orthorhombic GaCuSc₄O in Cmcm by DFT (r2SCAN) -> electrons per atom (filled shells, Sc 3d) 1.8, band centre from the Fermi level (filled shells, Sc 3d) -1.99 eV, electrons per atom (filled shells, Cu 3d) 9.7, band centre from the Fermi level (filled shells, Cu 3d) -3.50 eV, electrons per atom (filled shells, Ga 4s) 1.3, band centre from the Fermi level (filled shells, Ga 4s) -6.73 eV
Cu6IO8Br in Fm-3m by DFT (r2SCAN) -> nearest neighbours (Cu–O) 1.93 Å, nearest neighbours (I–O) 2.26 Å, nearest neighbours (Cu–Br) 3.27 Å
tetragonal Ru₈V in I4/mmm by hybrid DFT (HSE06) -> calculated band gap 0.0 eV
tetragonal Pd₄SrP₂ in P4₂/mnm by DFT (r2SCAN) -> nearest neighbours (Pd–P) 2.42 Å, nearest neighbours (Sr–P) 3.10 Å
tetragonal RuDySi₃ in I4mm by DFT-PBEsol -> volume 17 Å³/atom
tetragonal ZnPd₁₂Mn₃ in P4/mmm by DFT (r2SCAN) -> electrons per atom (filled shells, Mn 3d) 5.4, band centre from the Fermi level (filled shells, Mn 3d) -2.93 eV, electrons per atom (filled shells, Pd 4d) 9.4, band centre from the Fermi level (filled shells, Pd 4d) -2.68 eV, electrons per atom (filled shells, Zn 3d) 10, band centre from the Fermi level (filled shells, Zn 3d) -7.02 eV
orthorhombic Sn₂ZnNa₂S₆ in Fdd2, geometry from r2SCAN plus rVV10 nonlocal correlation by B3LYP -> calculated least direct gap 3.10 eV; vs experiment: band gap 2.71 eV (orthorhombic)
monoclinic Ca₂V₂O₉ in C2/c by r2SCAN shifted to the HSE06 gap -> refractive index at long wavelengths 1.81, electronic permittivity 3.29, refractive index at 589 nm 1.85, birefringence at long wavelengths 0.084, birefringence at 589 nm 0.090, Abbe number 29
tetragonal ZnSmPmLi in P4mm by DFT (r2SCAN) -> nearest neighbours (Sm–Zn) 3.10 Å, nearest neighbours (Pm–Zn) 3.13 Å, nearest neighbours (Li–Sm) 3.32 Å
orthorhombic Y₂Te₂S in Pnma by r2SCAN+rVV10 -> volume 27 Å³/atom
4H-SiC, substitutional Ru impurity at the C site, Wyckoff site 2a, x = 0, y = 0, z = 0.19 by r2SCAN with HSE06 band edges -> unpaired electrons (charge +3) 1, unpaired electrons (charge +2) 2, unpaired electrons (charge +1) 1, unpaired electrons (charge 0) 0.00, unpaired electrons (charge -1) 1, unpaired electrons (charge -2) 0.00
tetragonal NdOBr (001) deposited on cubic TiPtGe (110) by r2SCAN+rVV10 -> work of separation 0.45 J/m², shortest distance across 2.72 Å, interface dipole -0.56 eV
monoclinic CuPdTe₄ in P2/m by SevenNet-0 (machine-learned potential) -> bulk modulus 43 GPa
alpha-CaF₂, biaxially strained by -1.5% in the (110) plane by DFT (LDA) -> hole mass (harmonic mean over directions) 1.758 m_e, energy relative to the unstrained cell 3.224 meV/atom, mean in-plane stress, positive in tension -2.672 GPa
monoclinic Cu₄Li₂S₃ in C2/m by DFT (r2SCAN) -> electron density of states mass 2.1 m_e, effective density of conduction states at 300 K 7.9e+19 per cm³, distance to the next conduction band 1.32 eV, hole mass 0.49 m_e, hole density of states mass 0.82 m_e, effective density of valence states at 300 K 1.9e+19 per cm³
trigonal Ca₂CN₂F₂ in P-3m1, free holes by HSE06+SOC (remark: The holes are so heavy that they may hop rather than move in bands, which the calculation assumes) -> Seebeck coefficient at 900 K (doping 1e+18 per cm³) 874 μV/K, Seebeck coefficient at 900 K (doping 1e+19 per cm³) 675 μV/K, Seebeck coefficient at 900 K (doping 1e+20 per cm³) 477 μV/K, Seebeck coefficient at 900 K (doping 1e+21 per cm³) 278 μV/K
monoclinic Ta₂Cu₃Tl₃S₈ in C2, substitutional Mn impurity at the Ta site by r2SCAN+rVV10 with HSE06 band edges -> unpaired electrons (charge 0) 2, unpaired electrons (charge -1) 3, unpaired electrons (charge -2) 4, unpaired electrons (charge -3) 5
Y3IrO6 in R-3, N on O's site, site 18f at 0.03 0.2 0.89 by r2SCAN with HSE06 band edges (remark: further charges may be stable) -> transition level above valence band (0/-1) 0.94 eV, transition level below conduction band (0/-1) 2.91 eV
α-AlCuCl₄, negative charge carriers (e⁻) by r2SCAN+SOC -> highest power factor over relaxation time (300 K) 2.7 ×10¹⁰ W/(m K² s), highest power factor over relaxation time (600 K) 7.3 ×10¹⁰ W/(m K² s), highest power factor over relaxation time (900 K) 13 ×10¹⁰ W/(m K² s)
monoclinic Zr₂SeTe₃ in Pm, two-dimensional crystal, 1 ML by r2SCAN+D3(BJ) -> cleavage energy 0.4 J/m2
orthorhombic BaRb₂GeTe₄ in P2₁2₁2₁, temperature: 300 by Boltzmann equation in r2SCAN+rVV10 -> mean lattice thermal conductivity at 300 K by the Boltzmann equation in r2SCAN 0.28 W/(m K), lattice thermal conductivity in its worst direction at 300 K by the Boltzmann equation in r2SCAN 0.26 W/(m K), ratio of the best direction's lattice thermal conductivity to the worst's at 300 K by the Boltzmann equation in r2SCAN 1.16, mean width of the phonons, as a share of their frequency, in r2SCAN with dispersion forces at 300 K 5.8 %, share of the lattice thermal conductivity that is tunnelling between modes in r2SCAN with dispersion forces at 300 K 55 %
monoclinic K₃TmP₂O₈ in P2₁/m by DFT (r2SCAN) -> bulk modulus 62 GPa
CaMgAsCl in R-3m by PBEsol+D3(BJ) (remark: doubtful: it relaxed to a cell whose proportions differ from the given one's by over 8%) -> formation energy -1.6 eV/atom
tetragonal InCdMgLiTe₄ in I-4 by r2SCAN with the gap of HSE06, with independent particles -> film's extinction coefficient k at 248 nm 1.47, film's refractive index n at 248 nm 2.83
tetragonal RhYGe₃ in I4mm by DFT (r2SCAN) -> shear modulus 40.1 GPa, Young's modulus 107 GPa, Poisson ratio 0.34, density 7.21 g/cm³, hydrostatic bulk modulus 110 GPa, universal anisotropy index 0.05
Sc2RhGa2 in P4/mbm by DFT (r2SCAN) -> nearest neighbours (Ga–Ga) 2.51 Å, nearest neighbours (Rh–Ga) 2.62 Å, nearest neighbours (Sc–Ga) 2.69 Å
tetragonal GaCd₂CuSe₄ in I-42m by r2SCAN+rVV10 -> mean electron effective mass 0.09 m_e
YAlSn in Cmcm by DFT (r2SCAN) -> mean interband ε2 from 800 to 2500 nm 29
orthorhombic PbICl in Pnma by r2SCAN+rVV10 shifted to the HSE06 gap -> refractive index at long wavelengths 2.55, electronic permittivity 6.49, refractive index at 589 nm 2.74, birefringence at long wavelengths 0.103, birefringence at 589 nm 0.125, Abbe number 11
monoclinic ScAgP₂O₇ in C2, 300 K by DFT (r2SCAN) -> cubic forces at classical thermal displacements percent of harmonic 14, tunnelling percent of conductivity 13
monoclinic Ca₈Mo₁₅O₃₂As in C2 by r2SCAN+U -> formation energy -2.3 eV/atom
orthorhombic Al₈Ga₃La₃ in Immm by DFT (r2SCAN) -> bulk modulus 69 GPa